{"compound": "intermetallic Sr5Zn2Bi", "space_group": "I4/mcm", "method": "r²SCAN", "net moment [μB/formula unit]": 1.85}
{"compound": "Co2WMoO8", "space_group": "C2/m", "method": "r²SCAN", "remark": "another spin order may be lower", "magnetic moment [μB per formula unit]": 6.0}
{"compound": "Sr2NdIn", "space_group": "Fm-3m", "method": "r²SCAN", "remark": "another spin order may be lower", "total magnetic moment [μB per formula unit]": 4.97}
{"compound": "lanthanum thorium nitride (LaTh4N5)", "space_group": "I4/m", "method": "r2SCAN+rVV10", "total spin moment [μB per formula unit]": 0.00}
{"compound": "Tb5O4(SeO3)2Cl3", "space_group": "C2/m", "method": "HSE06", "remark": "4f moments left out", "magnetic moment per formula unit [μB]": 0.00}
{"compound": "strontium rhodium oxide (Sr2RhO4)", "space_group": "I4/mmm", "method": "r²SCAN", "total spin moment [μB per formula unit]": 1.08}
{"compound": "barium zirconium chloride (BaZrCl6)", "space_group": "R-3", "method": "r2SCAN+rVV10", "total magnetic moment [μB/formula unit]": 0.00}
{"compound": "francium copper plutonium sulfide (FrCuPuS3)", "space_group": "Cmcm", "method": "r2SCAN+rVV10", "magnetic moment [μB/formula unit]": 4.00}
{"compound": "strontium cobalt rhenium oxide (Sr4CoRe2O12)", "space_group": "R-3m", "method": "r2SCAN+U", "total magnetic moment [μB per formula unit]": 0.00}
{"compound": "intermetallic V5Pd4Pt", "space_group": "P4/mmm", "method": "r²SCAN", "magnetic moment [μB/formula unit]": 0.00}
{"compound": "τ-Ti3Ni20B6", "method": "r²SCAN", "total magnetic moment [μB per formula unit]": 0.00}
{"compound": "vanadium rhodium iridium carbide (V36Rh17IrC18)", "space_group": "P-6m2", "method": "r²SCAN", "net moment per formula unit [μB]": 0.00}
{"compound": "cadmium zinc selenide (CdZnSe2)", "space_group": "R3m", "method": "r2SCAN+rVV10", "net magnetic moment [μB per formula unit]": 0.00}
{"compound": "Bi2CoSnO6", "space_group": "P21/c", "method": "r2SCAN+U+rVV10", "net moment per formula unit [μB]": 0.00}
{"compound": "SrHBr", "space_group": "P4/nmm", "method": "r2SCAN+rVV10", "magnetic moment [μB/formula unit]": 0.00}
{"compound": "intermetallic V5WFe4", "space_group": "P4/mmm", "method": "r²SCAN", "remark": "doubtful; another spin order may be lower", "magnetic moment [μB per formula unit]": 2.82}
{"compound": "iron nickel antimonide (FeNiSb6)", "space_group": "Pn-3", "method": "r²SCAN", "total magnetic moment [μB per formula unit]": 0.00}
{"compound": "intermetallic Zr2VCr", "space_group": "R-3m", "method": "LDA", "remark": "another spin order may be lower", "net magnetic moment [μB per formula unit]": 1.33}
{"compound": "ThCr2Si2-type SrCo2P2", "space_group": "I4/mmm", "method": "PBE", "magnetic moment [μB per formula unit]": 0.71}
{"compound": "uranium copper phosphide (UCuP2)", "space_group": "I4/mmm", "method": "r²SCAN", "total magnetic moment [μB per formula unit]": 2.08}
{"compound": "CsMo35Sb14P28", "space_group": "P-6", "method": "r2SCAN+rVV10", "total spin moment [μB/formula unit]": 0.00}
{"compound": "rubidium lithium iron fluoride (Rb2LiFeF6)", "space_group": "P-3m1", "method": "AM05", "remark": "other calculations of this phase find no net moment", "magnetic moment [μB/formula unit]": 5.0}
{"compound": "lutetium platinum boride (LuPt2B)", "space_group": "P6_222", "method": "r2SCAN+rVV10", "magnetic moment per formula unit [μB]": 0.00}
{"compound": "intermetallic Zr3Mn3Sn2", "space_group": "P-6m2", "method": "AM05", "remark": "another spin order may be lower", "magnetic moment per formula unit [μB]": 9.36}